Calculations on SbAs3Se6 (space group P2_1/m, No. 11) with r2SCAN+rVV10 yield a mean Bader basin volume (Sb) of 23.7 Å³, a mean Bader basin volume (As) of 19.0 Å³ and a mean Bader basin volume (Se) of 29.3 Å³.

Calculations on BaHo4Si5O17 (space group P2_1/m, No. 11) with r²SCAN yield a mean Bader charge (Ba) of 1.67 e, a mean Bader charge (Ho) of 2.27 e, a mean Bader charge (Si) of 3.32 e and a mean Bader charge (O) of -1.61 e.

Calculations on La5As4Se (space group Immm, No. 71) with r2SCAN+rVV10 yield a volume of 29.1 Å³ per atom.

Calculations on AlAsS3 (space group C2/m, No. 12) with r2SCAN with spin–orbit coupling (remark: The undoped crystal's own electrons and holes change the coefficient by 10 μV/K or more up to 10¹⁸ per cm³ at 900 K, and the second set's often at heavier doping and lower temperature too. Those values hang on the gap, and on giving electrons and holes the same relaxation time. r2SCAN usually makes a gap too narrow. HSE06 gives these bands a gap of 1.98 eV) yield a undoped conductivity over relaxation time (900 K) of 0.0041 ×10¹⁸ per Ω m s.

Calculations on CaAuAs (space group P6_3/mmc, No. 194) (T = 300 K) with r²SCAN yield a frequency below which heat is carried in 100 nm grains (50%) of 48 cm-1 and a frequency below which heat is carried in 100 nm grains (90%) of 159 cm-1.

With r²SCAN, we obtain for CaY12Ni6 (space group Im-3, No. 204) a magnon bandwidth of 28 meV.

With r²SCAN, we obtain for Sr2PdCmO6 (space group P2_1/c, No. 14) a plasma frequency of 1.64 eV, a rms Fermi velocity of 1.92 ×10⁵ m/s, a resistivity times mean free path of 39.8 ×10⁻¹⁶ Ω m², a lowest plasma frequency of 1.55 eV, a highest plasma frequency of 1.72 eV and a resistivity times mean free path along best axis of 35.8 ×10⁻¹⁶ Ω m².

With r2SCAN+rVV10, we obtain for BaTm2Se4 (space group Pnma, No. 62) (T = 300 K) a median speed (heat carriers along the best direction) of 1.3 km/s and a median lifetime (heat carriers along the best direction) of 11 ps.

With r2SCAN+rVV10, we obtain for Ca4Sb2S (space group I-42d) an energy above hull of 68 meV/atom, a cohesive energy of 4.02 eV/atom, a density of 3.71 g/cm³ and a formation energy with spin-orbit coupling of -1.512 eV/atom.

With r²SCAN, we obtain for Rh4Si3P (space group Pm, No. 6) an interband ε2 (0.5 eV) of 7.1, an interband ε2 (0.75 eV) of 6.5, an interband ε2 (1 eV) of 6.3, an interband ε2 (1.25 eV) of 5.4, an interband ε2 (1.5 eV) of 6.8 and an interband ε2 (2 eV) of 15.

Calculations on CaMn2Bi2 (space group P2_1/m, No. 11) with r²SCAN yield a mean phonon frequency (Ca) of 145 cm-1, a mean phonon frequency (Mn) of 132 cm-1 and a mean phonon frequency (Bi) of 74 cm-1.

Calculations on Tl2CdF8 (space group C2/m, No. 12) with HSE yield a computed least direct gap of 3.58 eV, a computed band gap with spin-orbit coupling of 3.57 eV and a computed least direct gap with spin-orbit coupling of 3.57 eV.

Calculations on LaPaSe4 (space group P4/mmm, No. 123) with r2SCAN+rVV10 yield a formation energy of -1.82 eV per atom.

Calculations on the (-212) surface of Li3MgNbO5 (space group P-1) with r²SCAN yield a surface ionization energy of 6.90 eV.

Calculations on a Ti5Al2C3(10-11) slab (space group R-3m, No. 166) (terminated by a half layer of Ti over Al, Ti and Ti) with r²SCAN yield a surface energy of 2.98 J/m².

With r²SCAN, we obtain for AcWN3 (space group R3c, No. 161) a hole mass (in the ab plane) of 1.1 m_e and a hole mass (along c) of 1.2 m_e.